First-principles data

| Compound | Space group | System | Functional | Result |
|---|---|---|---|---|
| ScLa2SbO7 | Imma | evaluated at temperature T = 300 K | r2SCAN | frequency below which heat is carried (50%) 60 cm-1; frequency below which heat is carried (90%) 214 cm-1 |
| InSbS2 | R-3m | (01-12) facet | r2SCAN+rVV10 | surface energy 0.23 J/m² |